First-principles data

* Rh₂DySi₂ in I4/mmm: PBEsol unit cell volume 159.9 Å³, number of formula units Z 2
* Hf₂PbBaO₆ in Imm2: r²SCAN unit cell volume 289.5 Å³, number of formula units Z 2
* NbTa₆ in R3̄: HSE06 volume of the conventional unit cell (hexagonal axes, 21 atoms) 380.1 Å³, volume per atom 18.10 Å³
* Ba4LaBi3O12 in Im-3m: r²SCAN unit cell volume (40 atoms) 682.4 Å³
* IrLaGe in P6₃/mmc: r²SCAN unit-cell volume (Z = 2) 135.1 Å³
* bcc silver: PBE volume of the unit cell 36.32 Å³, number of atoms in the cell 2
* GaPtNi in C2/m: r²SCAN cell volume V 159.0 Å³, number of atoms in the cell 12, volume per atom 13.25 Å³
* Au₂Dy₅Sb in I4/mcm: r²SCAN cell volume 836.8 Å³, number of formula units Z 4, volume per atom 26.15 Å³
* GaHfPd₂ in Fm3̄m: r2SCAN+D4 volume of the unit cell (16 atoms) 257.3 Å³
* Y5InSn2 in I4/mcm: r²SCAN volume of the conventional unit cell (Z = 4) 928.6 Å³
* SrV8O18 in P2/c: r2SCAN+U volume of the conventional unit cell (54 atoms) 675.5 Å³, volume per atom 12.51 Å³
* Zr₂ThGeO₈ in I4̄2m: r²SCAN volume of the unit cell 293.0 Å³, number of formula units Z 2
* ZnSc4As4S in R3m: PBEsol conventional cell volume (hexagonal axes) 780.0 Å³, number of formula units Z 3
* MoRb₂Se₄ in Pnma: r2SCAN+rVV10 unit cell volume 913.9 Å³, number of formula units Z 4
* NiHfGeSi in Pm: PBE cell volume V 126.7 Å³, number of formula units Z 2
* SnAl₂Zr in Pmm2: PBE cell volume V 80.89 Å³, number of atoms in the cell 4